- MgYCu2Ga2 (P-3m1): r2SCAN ρ_0λ along c 15.32 10⁻¹⁶ Ω m²
- MgZr3 (I4/mmm): r2SCAN ρ_0λ along c 27.62 10⁻¹⁶ Ω m²